DFT results

DFT-r2SCAN predicts that Nb<sub>3</sub>W<sub>2</sub>Mo<sub>4</sub> (space group P-3m1, trigonal) has a worst-axis resistivity scaling figure of merit ρ<sub>0</sub> × λ of 10.0 ×10⁻¹⁶ Ω m².